* Ca$_{5}$Sr$_{6}$Ba (space group Immm): r2SCAN spin polarisation at the Fermi level -18 %
* Cu$_{5}$O$_{13}$P$_{3}$ (space group P2$_{1}$/m): r2SCAN spin polarisation at the Fermi level -100 %
* ZnLa$_{6}$N$_{2}$ (space group I4/mmm): r²SCAN+rVV10 spin polarisation at the Fermi level -5 %
* Sc$_{3}$CNS (space group P$\bar{3}$m1): r2SCAN spin polarisation at the Fermi level -14 %
* IrRhBa$_{2}$Ge$_{2}$ (space group P$\bar{4}$m2): r²SCAN+rVV10 spin polarisation at the Fermi level -48 %